Within r2SCAN+rVV10, PdBiSb (space group Pmn2$_{1}$, No. 31) is found to have a volume-normalized absorption cross section of a small nanosphere in water (400–700 nm) of 12 μm²/μm³ and a volume-normalized absorption cross section of a small nanosphere in water (700–1350 nm) of 4.1 μm²/μm³.
Within DFT (r2SCAN), PdAgAu (space group I4mm, No. 107) is found to have a volume-normalized absorption cross section of a small nanosphere in water (400–700 nm) of 22 μm²/μm³ and a volume-normalized absorption cross section of a small nanosphere in water (700–1350 nm) of 5.7 μm²/μm³.